compound & space group & case & lab value & theory & remark & result \\
\hline
La3FeAu & C2/m & - & - & r²SCAN & - & mass per unit volume 7.70 g/cm3 \\
Al$_{2}$Cu$_{3}$Y & No. 65 & - & - & GGA-PBEsol & - & formation energy from the elements -0.43 eV atom⁻¹ \\
Li & Im-3m & - & bulk modulus = 11.5 GPa (compressibility) & r²SCAN & - & K$_{0}$ 13 GPa \\
thortveitite-type In$_{2}$Ge$_{2}$O$_{7}$ & - & +1.5% [001]/[010] shear strain & - & HSE06+BSE & - & BSE refractive index at 589 nm 1.954 \\
PuNaCs$_{2}$Br$_{6}$ & No. 225 & - & - & HSE06 & - & calculated minimum direct band gap 3.56 eV \\
monolayer HfSe2 on ZrTe2 & - & - & - & r²SCAN+rVV10 with HSE06 band edges & this method failed a lab check: a barrier's change between two contacts, against spectra & Schottky barrier to the conduction band 0.309 eV; Schottky barrier to the valence band 0.827 eV \\
LuCaNaH$_{6}$ & No. 174 & neutral Na on the Ca site, 54-atom supercell, referenced to the pure elements & - & r²SCAN & - & formation energy E$_{f}$ 3.89 eV \\
InAlAs$_{2}$ (001) contacted by Ti$_{2}$AlC & - & - & - & r²SCAN with HSE06 band edges & this method failed a lab check: a barrier's change between two contacts on one III–V crystal; this method failed a lab check: a barrier's change between two nitrides or other such compounds on Si or Ge & Schottky barrier to the conduction band 0.36 eV; Schottky barrier to the valence band 1.00 eV \\
CoMgLa$_{4}$ & No. 216 & - & - & r²SCAN & - & reflectivity at 450 nm 58 %; reflectivity at 550 nm 66 %; reflectivity at 633 nm 67 %; reflectivity at 650 nm 67 % \\
WNbTa$_{2}$ & No. 123 & - & - & r²SCAN & - & average Ta Bader charge 0.34 e; average Nb Bader charge 0.24 e; average W Bader charge -0.92 e \\
In$_{3}$La$_{5}$S & No. 2 & - & - & r²SCAN & - & average La Bader charge 1.22 e; average In Bader charge -1.56 e; average S Bader charge -1.44 e \\
In4AuSb5 & Imm2 & on the lattice of In4GaSb5 & - & r²SCAN & - & lowest ω$_{opt}$(Γ) (< 0 if imaginary) 19.70 cm-1 \\
AuY$_{2}$Mg & No. 123 & - & - & HISS & - & lowest ω$_{opt}$(Γ) (< 0 if imaginary) 74.43 cm-1 \\
CH6Cl6N3Sb & P21/c & - & - & r²SCAN+rVV10 & - & average Sb Bader charge 2.36 e; average C Bader charge 1.88 e; average N Bader charge -1.29 e; average H Bader charge 0.47 e; average Cl Bader charge -0.54 e \\
BiOF (001)/MgF$_{2}$ (100) & - & - & - & r²SCAN+rVV10 with HSE06 band edges & - & valence band lineup (BiOF measured from MgF$_{2}$) 2.53 eV \\
AlPtNi & No. 107 & - & - & r²SCAN & - & formation energy from the elements -0.65 eV atom⁻¹ \\
In$_{3}$AgAs$_{2}$Se$_{2}$ & No. 115 & - & - & r²SCAN+rVV10 & - & avg. on-site spring constant k of Ag 50 N/m; avg. on-site spring constant k of In 131 N/m; avg. on-site spring constant k of As 157 N/m; avg. on-site spring constant k of Se 114 N/m \\
PrCd & Pm-3m & - & - & r²SCAN & - & D(E$_{F}$) 0.88 per eV per atom \\
ZnCuPdLa & No. 160 & (11$\bar{2}$0)-plane biaxial strain: -2.4% & - & HSE06 & - & calculated band gap E$_{g}$ 0.00 eV \\
Co$_{2}$YLa$_{2}$B$_{2}$N$_{3}$ & No. 139 & - & - & r²SCAN & - & principal component of the electric field gradient at the cobalt site 5.21 ×10²¹ V/m²; η of the EFG at Co 0.00; magnitude of the Co quadrupole coupling constant 52.9 MHz; frequency of the uppermost Co NQR line 11.3 MHz; principal component of the electric field gradient at the boron site -0.95 ×10²¹ V/m²; η of the EFG at B 0.00 \\
2H-AlCuO$_{2}$ & - & - & - & r²SCAN & - & m$_{e}$* 0.75 mₑ \\
GaAs & - & vacancy-mediated Mg diffusion on the Ga sublattice, 4- charge state & - & r²SCAN & The guest and the vacancy have formal charges of one sign, so they may repel, and be kept together only by the definition; In r2SCAN a form with the empty site further from the guest, or the host further rearranged, lies up to 0.2 eV below the lowest compact form; The r2SCAN search in 216 sites also met a path whose top is at only about 1.8 eV; this method missed its lab check & activation energy for 3D migration 2.11 eV \\
LaSbS$_{2}$Br$_{2}$ & No. 14 & F at the S position, 4e site (0.16, 0.07, 0.81) & - & r²SCAN+rVV10 with HSE06 band edges & - & emission bandwidth at 300 K for hole capture by a center of charge 0 0.45 eV \\
SnCu$_{2}$La & No. 59 & - & - & r²SCAN & - & volume-normalised absorption cross-section of a small spherical particle in water over 400–700 nm 20 μm²/μm³; volume-normalised absorption cross-section of a small spherical particle in water over 700–1350 nm 5.8 μm²/μm³ \\